Calculated properties

r²SCAN predicts that tetragonal Sn2Au2TiLi (I-42d, No. 122) has a density of 9.04 g/cm³, an energy above competing phases of -20 meV/atom, a cohesive energy of 3.70 eV/atom and a states at Fermi level of 0.62 per eV per atom. PBEsol gives cubic ZnHgP (F-43m, No. 216) a volume of 20 Å³ per atom. r²SCAN gives orthorhombic FeLaCaAs4 (Fmm2, No. 42) a density of 5.44 g/cm³, an energy above competing phases of 100 meV/atom, a cohesive energy of 4.02 eV/atom and a states at Fermi level of 0.11 per eV per atom. r²SCAN predicts that cubic Ir3ScC (Pm-3m, No. 221) has a formation energy of -0.3 eV per atom.